Simulation summary

With r²SCAN+rVV10, we obtain for Cs₃CuO₃ in Cmcm, No. 63 a mass per unit volume of 5.01 g/cm³, an energy above the lowest-energy combination of other phases of 34 meV/atom and a cohesive energy Ec of 3.33 eV per atom. Calculations on TiSiC2 in P-4m2 with PBEsol yield a mass per unit volume of 3.568 g/cm³, a mean nearest-neighbour (NN) spacing of 1.937 Å, an a-axis lattice constant of 3.178 Å, a cell length c of 4.607 Å and a ⟨d⟩ from the Ti site to its 4 NNs of 2.018 Å. With r²SCAN, we obtain for CrI₃Rb in Pnma, No. 62 a mass per unit volume of 4.65 g/cm³, an energy above the lowest-energy combination of other phases of 28 meV/atom, a cohesive energy Ec of 2.64 eV per atom and a density of states at the Fermi level of 0.21 per eV per atom. With r²SCAN+U, we obtain for CsMnO₄V in R3̄m, No. 166 a mass per unit volume of 3.52 g/cm³. Calculations on AlScSe₃ in C2/m, No. 12 with rev-vdW-DF2 yield a mass per unit volume of 4.21 g/cm³ and an energy above the lowest-energy combination of other phases of 53 meV/atom. With r²SCAN, we obtain for PTi₂ in P6̄2m, No. 189 a mass per unit volume of 4.77 g/cm³, an energy above the lowest-energy combination of other phases of 13 meV/atom, a cohesive energy Ec of 5.40 eV per atom and a density of states at the Fermi level of 0.90 per eV per atom. In the lab, PTi2 (phase not stated) shows a density of 4.67 g/cm³ (X-ray). Calculations on C₂F₅Si in P1, No. 1 with r²SCAN+rVV10 yield a mass per unit volume of 2.33 g/cm³, an energy above the lowest-energy combination of other phases of 54 meV/atom and a cohesive energy Ec of 5.47 eV per atom. Calculations on AlI3 in P21/c with r²SCAN+rVV10 yield a mass per unit volume of 4.14 g/cm³, an energy above the lowest-energy combination of other phases of -203 meV/atom and a cohesive energy Ec of 2.76 eV per atom. As measured, it has a density of 3.98 g/cm³ (288 to 298 K) and a cohesive energy of 2.27 eV per atom (298 K). With PBE, we obtain for P in Pm-3m a mass per unit volume of 3.52 g/cm³, an energy above the lowest-energy combination of other phases of 129 meV/atom, a cohesive energy Ec of 3.38 eV per atom and a density of states at the Fermi level of 0.32 per eV per atom. In experiments on P (phase not stated), the cohesive energy is 79.2 kcal/mol (298 K). In experiments on P (yellow (white) phosphorus, I-43m), the density is 1.82 g/cm³ (293 K). With PBE, we obtain for BU in C2/m, No. 12 a mass per unit volume of 15.41 g/cm³, an energy above the lowest-energy combination of other phases of 47 meV/atom, a cohesive energy Ec of 6.66 eV per atom and a density of states at the Fermi level of 1.38 per eV per atom. With r²SCAN+rVV10, we obtain for Cs₂I₆Pb in Fm3̄m, No. 225 a mass per unit volume of 5.14 g/cm³, an energy above the lowest-energy combination of other phases of 98 meV/atom, a cohesive energy Ec of 2.48 eV per atom and a density of states at the Fermi level of 0.30 per eV per atom. With r²SCAN, we obtain for AlCuGd in P6̄2m, No. 189 a mass per unit volume of 7.11 g/cm³, an energy above the lowest-energy combination of other phases of -40 meV/atom, a cohesive energy Ec of 4.28 eV per atom and a density of states at the Fermi level of 0.51 per eV per atom. With r²SCAN, we obtain for As₂Mn₂O₂Sr₂Zn in I4/mmm, No. 139 a mass per unit volume of 5.55 g/cm³, an energy above the lowest-energy combination of other phases of 37 meV/atom and a cohesive energy Ec of 4.13 eV per atom. With r²SCAN+rVV10, we obtain for K5Sb2Br in I4/mcm a mass per unit volume of 2.93 g/cm³ and a cohesive energy Ec of 2.32 eV per atom. With r²SCAN, we obtain for alpha-NaO₃V in C2/c, No. 15 a mass per unit volume of 2.93 g/cm³, an energy above the lowest-energy combination of other phases of -63 meV/atom and a cohesive energy Ec of 5.36 eV per atom. In the lab, NaO3V (C2/c) shows a density of 2.91 g/cm³ (α, monoclinic, single crystal, directly measured). With r²SCAN+rVV10, we obtain for Ag₂AsRb in P4/nmm, No. 129 a mass per unit volume of 5.50 g/cm³ and a cohesive energy Ec of 2.83 eV per atom.